First-principles data

r2SCAN run on InScY14(101) surface in P4/mmm, terminated by Y7In over Y7Sc finished: workfunction = 3.52 eV
r2SCAN run on PrLiGe2(001) surface in Pnma, terminated by Ge over Li finished: workfunction = 3.53 eV
r2SCAN run on BaPdGe3 in I4mm, (100) surface, ending in BaPdGe3 over BaPdGe3 finished: workfunction = 3.56 eV
r2SCAN run on RhZrP(100) surface in Pnma, terminated by Zr over Rh finished: workfunction = 3.01 eV
LDA run on ordered TiIn0.8Al0.2(101) surface in P4/mmm, thickness t = 11.6 Å finished: workfunction = 3.85 eV
r2SCAN run on V4SiSb2 in I4/mcm, (101) surface, ending in V over Sb finished: workfunction = 4.22 eV
HISS run on Mo2WNb(110) surface in F-43m, thickness t = 9.0 Å finished: workfunction = 4.68 eV
r2SCAN run on ordered In0.7Ga0.3(1-20) surface in P-1, terminated by In7Ga3 over In7Ga3 finished: workfunction = 3.96 eV
r2SCAN run on SrV6O11 in P63/mmc, (10-11) surface, ending in half a plane of O over V finished: workfunction = 3.73 eV
r2SCAN run on Fe2MnGe(110) surface in F-43m, thickness t = 7.9 Å (remark: doubtful) finished: workfunction = 4.45 eV
r2SCAN+rVV10 run on Pd4Zr3(14-50) surface in R-3 finished: workfunction = 4.09 eV
r2SCAN run on Mg4YSr3(101) surface in P4/mmm, terminated by Mg over Sr and Mg finished: workfunction = 3.01 eV
r2SCAN run on Ag6CrF12 in R-3, (11-20) surface finished: workfunction = 6.35 eV
r2SCAN run on D03 AlFe3(111) surface, terminated by Fe over Fe and Al finished: workfunction = 3.77 eV
r2SCAN run on AuPtMg2Sr(101) surface in I4mm, terminated by a half layer of Sr over Mg finished: workfunction = 2.86 eV
r2SCAN run on In2Ba6O(100) surface in Fm-3m, terminated by Ba over 2 In finished: workfunction = 2.30 eV
r2SCAN run on Fe2B(001) surface in Fddd, terminated by 2 Fe over Fe finished: workfunction = 4.45 eV [experiment: Fe2B (I4/mcm): work function = 3.3 eV]
r2SCAN run on Mg5RhPd5Pb in P4/mmm, (001) surface finished: workfunction = 3.88 eV
r2SCAN run on Ca3InO in P63/mmc, (11-20) surface, 13.7 Å film finished: workfunction = 3.36 eV
r2SCAN run on Sr(BF4)3 in P63/m, (10-10) surface, ending in half a plane of F over half a plane of F and B (remark: The work function lies outside the usual range, so it may be wrong) finished: workfunction = 10.28 eV
PBEsol run on PtIr(100) surface in P4/nmm, thickness t = 5.5 Å finished: workfunction = 5.64 eV
r2SCAN+rVV10 run on InF(100) surface in P4/nmm, terminated by InF over InF finished: workfunction = 3.70 eV
HSE06 run on AgPdSc2(110) surface in P4/mmm, thickness t = 7.0 Å finished: workfunction = 3.46 eV